body-centered cubic zirconium / r²SCAN / volume of the unit cell 45.93 Å³ / number of atoms in the cell 2
Ba2YNbO6 (space group Fm-3m) / r²SCAN / conventional cell volume (40 atoms) 605.5 Å³
MgGa2N2 (space group R-3m) / PBE+D3 / cell volume V (hexagonal axes) 178.1 Å³ / number of atoms in the cell 15
CrWCu8 (space group P2/m) / vdW-DF3-opt1 / volume of the conventional unit cell 119.1 Å³ / number of formula units Z 1
NiGa2CrO6 (space group C2/c) / r²SCAN+U / unit cell volume 419.6 Å³ / number of formula units Z 4 / volume per atom 10.49 Å³
Co2BPSe6 (space group P21/c) / r²SCAN+rVV10 / cell volume 764.0 Å³ / number of atoms in the cell 40
NaPtO6I (space group P312) / GGA-PBEsol / unit-cell volume (Z = 1) 119.9 Å³
SrLaAg2Ga2 (space group P-3m1) / SevenNet-l3i5 (machine-learned potential) / unit cell volume (6 atoms) 154.0 Å³
CaIrSi (space group P4/nmm) / r²SCAN / unit-cell volume 118.0 Å³ / number of formula units Z 2
Pt3S4O2 (space group R3) / r²SCAN+rVV10 / cell volume (hexagonal axes) 432.3 Å³ / number of formula units Z 3
vanadium(IV) sulfide (space group R3m) / r²SCAN+D3(BJ) / cell volume (hexagonal axes) 301.2 Å³ / number of formula units Z 6
Sn6S3SeTe2 (space group C2/m) / r²SCAN / unit-cell volume (Z = 2) 663.8 Å³ / volume per atom 27.66 Å³